DFT results

formula	space group	case	method	isomer shift against EuF3 (Eu) [mm/s]	quadrupole coupling (Eu) [mm/s]	field gradient Vzz (Eu) [×10²¹ V/m²]	field gradient's asymmetry (Eu)
trigonal EuMg₅Bi₂Sb₂	P-3m1, no. 164	Mössbauer hyperfine parameters of 151Eu	r2SCAN+rVV10	-11.9	-0.14	-0.113	0.00